With HSE06+BSE, we obtain for SO$_3$ (P2$_1$/c) (sheared by +4.5% between the [001] and [010] axes) a binding energy of the lowest Q = 0 exciton of 2.233 eV, an energy of the lowest optically active exciton of 5.807 eV, an onset energy of strong light absorption (abs. coeff. 10/μm) of 5.663 eV, a 589 nm reflectivity of 6.728 % and a refractive index at a wavelength of 589 nm of 1.700.

With r2SCAN+rVV10, we obtain for Ag$_2$OsCl$_6$ (R$\bar{3}$) an electron mass m* in the basal (ab) plane of 3.6 m0 and an electron effective mass along c of 1.6 m0.

Calculations on ZnInAlS4 (I-4) with r2SCAN + spin-orbit coupling yield a valence-band split-off energy of 0.072 eV, a valence-band spin splitting Δ$_v$ of 0.00 meV and a magnitude of the conduction-band spin splitting of 0.00 meV.

Calculations on Y3InO6 (R-3) with r²SCAN yield an rms atomic displacement of yttrium per Cartesian direction at 0 K of 0.034 angstrom, an rms atomic displacement of indium per Cartesian direction at 0 K of 0.032 angstrom and an rms atomic displacement of oxygen per Cartesian direction at 0 K of 0.055 angstrom.

Calculations on the (001) surface plane of PbBi$_{25}$MnThSe$_{18}$S$_3$ (P1) with r2SCAN+rVV10 yield a surface formation energy of 0.19 J m-2.

Calculations on Be$_2$MnBr$_6$ (Ibam) with r2SCAN+U+rVV10 yield a m$_e$* of 18.00 m0.

Calculations on C$_{16}$H$_8$F$_6$O$_6$S$_2$ (P$\bar{1}$) (at a pressure of 3 GPa) with r2SCAN+D4 yield a computed electronic band gap of 1.78 eV.

Calculations on holes in YInS2 (R3m) with HSE06 + spin-orbit coupling yield a thermopower at 300 K for a doping level of 1e+18 cm⁻³ of 366 μV/K, a thermopower at 300 K for a doping level of 1e+19 cm⁻³ of 179 μV/K and a thermopower at 300 K for a doping level of 1e+20 cm⁻³ of 53 μV/K.

With r²SCAN, we obtain for Cs$_2$PbHgO$_4$ (C2) a mean atoms-in-molecules (AIM) charge on Cs of 0.85 e, a mean atoms-in-molecules (AIM) charge on Pb of 1.83 e, a mean atoms-in-molecules (AIM) charge on Hg of 0.93 e and a mean atoms-in-molecules (AIM) charge on O of -1.11 e.

With r²SCAN, we obtain for Nb2NiSe4 (C2/m) a magnitude of the Nb quadrupole coupling constant of 18.0 MHz and a highest zero-field quadrupole resonance frequency of the Nb nuclei of 2.80 MHz.

With r²SCAN, we obtain for Rb$_2$HfO$_3$ (Cmcm) an energy separation between the two highest valence bands of 0.04 eV.

With evGW0@r2SCAN, we obtain for Mg$_3$ZnHg$_2$S$_4$Se$_2$ (P1) a computed E$_g$ (direct) of 2.926 eV.